DFT results

r2SCAN+rVV10 predicts that LiAl<sub>3</sub>As<sub>2</sub>S<sub>2</sub> in Pmc2<sub>1</sub>, no. 26 has a cell volume V (16 atoms) of 340.5 Å³. PBEsol predicts that Rb3(OH)3·2H2O in Pm has a cell volume V of 183.0 Å³ and a number of formula units Z of 1. HSE06 gives antiperovskite Sr<sub>3</sub>SnO a cell volume V (5 atoms) of 136.3 Å³. r2SCAN+rVV10 predicts that the potassium yttrium zinc telluride KYZnTe<sub>3</sub> in Cmcm, no. 63 has a cell volume V of 777.6 Å³, a number of formula units Z of 4 and a volume per atom of 32.40 Å³. r2SCAN gives Hf<sub>2</sub>TiCN<sub>2</sub> in Imm2, no. 44 a cell volume V (Z = 2) of 135.0 Å³. r2SCAN+D4 predicts that the gallium aluminum arsenide GaAl<sub>4</sub>As<sub>5</sub> in Imm2, no. 44 has a cell volume V of 452.6 Å³ and a number of atoms in the cell of 20. HSE06 predicts that the rubidium niobium oxide RbNbO<sub>2</sub> in P6<sub>3</sub>/mmc, no. 194 has a cell volume V (8 atoms) of 107.4 Å³. r2SCAN+rVV10 predicts that K<sub>3</sub>C<sub>4</sub>S in P-3m1, no. 164 has a cell volume V of 395.7 Å³ and a number of formula units Z of 2. r2SCAN predicts that the zirconium titanium oxide Zr<sub>3</sub>TiO<sub>8</sub> in P-43m, no. 215 has a cell volume V of 131.2 Å³ and a number of atoms in the cell of 12. optB88-vdW gives the mercury niobium vanadium oxide Hg<sub>2</sub>NbVO<sub>6</sub> in P1, no. 1 a cell volume V of 146.8 Å³, a number of formula units Z of 1 and a volume per atom of 14.68 Å³. MACE-MPA-0 (machine-learned potential) gives SnGeSi<sub>2</sub>O<sub>8</sub> in P1, no. 1 a cell volume V (12 atoms) of 212.4 Å³ and a volume per atom of 17.70 Å³. PBEsol gives Li<sub>2</sub>CdIn intermetallic in F-43m, no. 216 a cell volume V of 293.9 Å³ and a number of formula units Z of 4. PBEsol predicts that the lithium aluminum gallium oxide Li<sub>3</sub>Al<sub>2</sub>GaO<sub>6</sub> in C2/m, no. 12 has a cell volume V (24 atoms) of 187.3 Å³. PET-OMat-S (machine-learned potential) predicts that the molybdenum phosphide MoP<sub>2</sub> in C2/m, no. 12 has a cell volume V of 176.6 Å³ and a number of formula units Z of 4. HSE06 gives Cs2TlMnBr3Cl3 in I4/mmm a cell volume V of 1367 Å³, a number of formula units Z of 4 and a volume per atom of 34.18 Å³. r2SCAN predicts that ZrRuB in P-62m has a cell volume V (9 atoms) of 119.4 Å³ and a volume per atom of 13.27 Å³. MS0 gives the niobium molybdenum tungsten oxide Nb<sub>2</sub>MoWO<sub>10</sub> in P-4m2, no. 115 a cell volume V of 199.5 Å³ and a number of formula units Z of 1. r2SCAN gives the lanthanum gold aluminum silicide LaAuAl<sub>4</sub>Si<sub>2</sub> in R-3m, no. 166 a cell volume V (hexagonal axes, 24 atoms) of 490.1 Å³. r2SCAN gives PdCu<sub>6</sub> intermetallic in R-3m, no. 166 a cell volume V (hexagonal axes, Z = 3) of 252.8 Å³. PBEsol gives Ba3STe2 in I4/mmm a cell volume V (12 atoms) of 462.9 Å³. r2SCAN gives MgPd<sub>2</sub> intermetallic in Pnma, no. 62 a cell volume V of 183.5 Å³ and a number of formula units Z of 4. PBEsol predicts that the strontium niobium titanium oxide Sr<sub>2</sub>NbTiO<sub>6</sub> in P4/mmm, no. 123 has a cell volume V (Z = 1) of 124.1 Å³. r2SCAN gives B2 CsCl a cell volume V (2 atoms) of 70.93 Å³. PBEsol predicts that LiLaCoAl<sub>2</sub> intermetallic in P4/mmm, no. 123 has a cell volume V (5 atoms) of 94.35 Å³. r2SCAN predicts that the hafnium mercury carbide Hf<sub>3</sub>Hg<sub>2</sub>C<sub>2</sub> in R-3m, no. 166 has a cell volume V (hexagonal axes, Z = 3) of 347.1 Å³ and a volume per atom of 16.53 Å³. SevenNet-0 (machine-learned potential) predicts that Pt3Fe in C2/m has a cell volume V of 116.5 Å³, a number of formula units Z of 2 and a volume per atom of 14.56 Å³. PBEsol predicts that rock-salt YBi in Fm-3m has a cell volume V (8 atoms) of 242.4 Å³ and a volume per atom of 30.30 Å³. r2SCAN gives the barium copper sulfide BaCu<sub>4</sub>S<sub>4</sub> in I4/m, no. 87 a cell volume V (Z = 2) of 339.1 Å³ and a volume per atom of 18.84 Å³. LDA gives Mg<sub>5</sub>OSe<sub>4</sub> in I-4m2, no. 119 a cell volume V (Z = 2) of 436.9 Å³. r2SCAN predicts that the bismuth technetium oxide Bi<sub>2</sub>TcO<sub>5</sub> in C2/c, no. 15 has a cell volume V of 436.8 Å³ and a number of formula units Z of 4. r2SCAN predicts that Sr<sub>2</sub>Cu<sub>3</sub>Au intermetallic in P6/mmm, no. 191 has a cell volume V of 275.4 Å³ and a number of formula units Z of 2. r2SCAN predicts that the barium tantalum copper arsenide BaTaCu<sub>2</sub>As<sub>3</sub> in C2, no. 5 has a cell volume V of 673.7 Å³, a number of formula units Z of 4 and a volume per atom of 24.06 Å³.